{"formula": "GaAlN2", "sg": "I-42d", "case": "interstitial H", "xc": "r²SCAN with HSE06 band edges", "transition level ε(+/-) measured from the VBM [eV]": 2.94, "transition level ε(+/-) measured down from the CBM [eV]": 1.29}
{"formula": "AlInN2", "sg": "Pna2_1, no. 33", "case": "O substituting for N (ON), site 4a at 0.06 0.6 0.35, in equilibrium with the phases into which the crystal would decompose", "xc": "r²SCAN with HSE06 band edges", "formation energy at the VBM for charge state +1 [eV]": -1.72, "formation energy at the VBM for charge state 0 [eV]": 1.02}
{"formula": "ZrCu3Se4", "sg": "P-43m, no. 215", "xc": "r2SCAN", "cell volume per atom [Å3/atom]": 23.2}
{"formula": "YPd12Sn3", "sg": "P4/mmm", "xc": "r2SCAN", "real part of the dielectric function at 633 nm": -4.9, "imaginary permittivity ε″ at 633 nm": 31}
{"formula": "CuBa2PoO6", "sg": "Fm-3m, no. 225", "xc": "r2SCAN", "magnetic moment [μ_B/atom]": 0.11}
{"formula": "single-layer PdSe2/Al(110)", "xc": "r²SCAN+rVV10 with HSE06 band edges", "remark": "the sheet didn't stay whole; this method failed a lab check: a barrier's change between two contacts, against spectra", "Schottky barrier to the conduction band [eV]": 0.799, "Schottky barrier to the valence band [eV]": 1.446}
{"formula": "MoAu2", "sg": "C2/c", "xc": "r²SCAN+rVV10", "remark": "without LO-TO splitting", "highest-frequency Γ mode without LO–TO splitting [cm-1]": 198}
{"formula": "amorphous Zn73Ga13Mg8W6 oxide", "xc": "r2SCAN", "remark": "a learned potential made the glass", "εs": 12.786}
{"formula": "Al2Ga3Ca2", "sg": "C2/m, no. 12", "xc": "r2SCAN", "bulk elastic modulus [GPa]": 53}
{"formula": "sinoite (Si2ON2)", "case": "B substituting for N (BN)", "xc": "HSE06", "remark": "further charges may be stable", "ZPL energy for electron capture by the 0 charge state [eV]": 3.40, "structural relaxation energy after a defect of charge 0 captures an electron [eV]": 0.96, "⟨ħω⟩ (e⁻ capture, initial q = 0) [meV]": 95, "Huang–Rhys factor S (lower bound, electron capture, q = 0)": 10.1, "classical barrier for nonradiative electron capture in the 0 charge state [eV]": 1.55, "PL peak position for radiative electron capture by the 0 charge state [eV]": 2.44}
{"formula": "Al5Ba5P", "sg": "P-6m2, no. 187", "xc": "r2SCAN", "real part of the dielectric function at 633 nm": 2.3, "imaginary permittivity ε″ at 633 nm": 18}
{"formula": "Cr4InMnS8", "sg": "F-43m, no. 216", "case": "at 300 K", "xc": "r2SCAN", "wavenumber below which modes carry 50% of the heat in a polycrystal with 100 nm grains [cm-1]": 68, "wavenumber below which modes carry 90% of the heat in a polycrystal with 100 nm grains [cm-1]": 183}
{"formula": "CuSCN", "sg": "P6_3mc, no. 186", "xc": "r2SCAN", "bulk elastic modulus [GPa]": 53}
{"formula": "MnGaIO6", "sg": "P-31c", "xc": "r2SCAN", "electron band mass [m_0]": 0.44}
{"formula": "Ga2Te3", "sg": "Imm2, no. 44", "xc": "r²SCAN with spin–orbit coupling", "remark": "The undoped crystal's own electrons and holes change the coefficient by 10 μV/K or more up to 10¹⁸ per cm³ at 600 K and up to 10¹⁹ at 900 K, and the second set's often at heavier doping and lower temperature too. Those values, of which some even have their sign reversed, hang on the gap, and on giving electrons and holes the same relaxation time. r2SCAN usually makes a gap too narrow. HSE06 gives these bands a gap of 0.92 eV", "S_undoped(300 K) [uV/K]": -288, "S_undoped(600 K) [uV/K]": -179, "S_undoped(900 K) [uV/K]": -148}
{"formula": "VCu2Zn3", "sg": "P4/mmm", "xc": "r2SCAN", "intensity reflection coefficient at 450 nm [%]": 59, "intensity reflection coefficient at 550 nm [%]": 62, "intensity reflection coefficient at 633 nm [%]": 62, "intensity reflection coefficient at 650 nm [%]": 62}